DFT results

When hole transport in Ca2 Mg1 Sb2 (space group Cmc2<sub>1</sub>) is calculated with r2SCAN+SOC (remark: The undoped crystal's own electrons and holes change the coefficient by 10 μV/K or more up to 10¹⁸ per cm³ at 900 K, and the second set's often at heavier doping and lower temperature too. Those values hang on the gap, and on giving electrons and holes the same relaxation time. r2SCAN usually makes a gap too narrow. HSE06 gives these bands a gap of 0.85 eV), the Seebeck coefficient at 900 K (doping 1e+18 per cm³) is 287 μV/K, the Seebeck coefficient at 900 K (doping 1e+19 per cm³) is 347 μV/K, the Seebeck coefficient at 900 K (doping 1e+20 per cm³) is 181 μV/K and the Seebeck coefficient at 900 K (doping 1e+21 per cm³) is 69 μV/K.
We ran HSE06+SOC on conduction-band electrons in zinc-blende BeO and found that its Seebeck coefficient at 900 K (doping 1e+18 per cm³) is -635 μV/K, its Seebeck coefficient at 900 K (doping 1e+19 per cm³) is -437 μV/K, its Seebeck coefficient at 900 K (doping 1e+20 per cm³) is -244 μV/K and its Seebeck coefficient at 900 K (doping 1e+21 per cm³) is -86 μV/K.
We ran r2SCAN+SOC on conduction-band electrons in Pb1 S1 (space group Pnma) (remark: The undoped crystal's own electrons and holes change the coefficient by 10 μV/K or more up to 10¹⁸ per cm³ at 900 K, and the second set's often at heavier doping and lower temperature too. Those values hang on the gap, and on giving electrons and holes the same relaxation time. r2SCAN usually makes a gap too narrow. HSE06 gives these bands a gap of 1.31 eV) and found that its Seebeck coefficient at 900 K (doping 1e+18 per cm³) is -632 μV/K, its Seebeck coefficient at 900 K (doping 1e+19 per cm³) is -459 μV/K, its Seebeck coefficient at 900 K (doping 1e+20 per cm³) is -273 μV/K and its Seebeck coefficient at 900 K (doping 1e+21 per cm³) is -128 μV/K.
We ran r2SCAN+SOC on conduction-band electrons in Ba1 O8 Si2 U1 (space group Cmcm) (remark: The electrons are so heavy that they may hop rather than move in bands, which the calculation assumes) and found that its Seebeck coefficient at 900 K (doping 1e+18 per cm³) is -908 μV/K, its Seebeck coefficient at 900 K (doping 1e+19 per cm³) is -710 μV/K, its Seebeck coefficient at 900 K (doping 1e+20 per cm³) is -512 μV/K and its Seebeck coefficient at 900 K (doping 1e+21 per cm³) is -319 μV/K.
We ran r2SCAN+SOC on conduction-band electrons in talc-1A (Mg<sub>3</sub>Si<sub>4</sub>O<sub>10</sub>(OH)<sub>2</sub>) and found that its Seebeck coefficient at 900 K (doping 1e+18 per cm³) is -546 μV/K, its Seebeck coefficient at 900 K (doping 1e+19 per cm³) is -350 μV/K and its Seebeck coefficient at 900 K (doping 1e+20 per cm³) is -166 μV/K.
We ran HSE06+SOC on conduction-band electrons in Ba3 O6 W1 (space group P-1) and found that its Seebeck coefficient at 900 K (doping 1e+18 per cm³) is -707 μV/K, its Seebeck coefficient at 900 K (doping 1e+19 per cm³) is -509 μV/K, its Seebeck coefficient at 900 K (doping 1e+20 per cm³) is -313 μV/K and its Seebeck coefficient at 900 K (doping 1e+21 per cm³) is -134 μV/K.
We ran r2SCAN+SOC on conduction-band electrons in elpasolite-type (NH<sub>4</sub>)<sub>2</sub>NaInF<sub>6</sub> and found that its Seebeck coefficient at 900 K (doping 1e+18 per cm³) is -562 μV/K, its Seebeck coefficient at 900 K (doping 1e+19 per cm³) is -364 μV/K and its Seebeck coefficient at 900 K (doping 1e+20 per cm³) is -178 μV/K.
When electrons in Ba3GeO (space group Pnma) is calculated with r2SCAN+SOC (remark: The undoped crystal's own electrons and holes change the coefficient by 10 μV/K or more up to 10¹⁸ per cm³ at 600 K and up to 10¹⁹ at 900 K, and the second set's often at heavier doping and lower temperature too. Those values hang on the gap, and on giving electrons and holes the same relaxation time. r2SCAN usually makes a gap too narrow. HSE06 gives these bands a gap of 0.57 eV), the Seebeck coefficient at 900 K (doping 1e+18 per cm³) is -25 μV/K, the Seebeck coefficient at 900 K (doping 1e+19 per cm³) is -168 μV/K, the Seebeck coefficient at 900 K (doping 1e+20 per cm³) is -230 μV/K and the Seebeck coefficient at 900 K (doping 1e+21 per cm³) is -103 μV/K.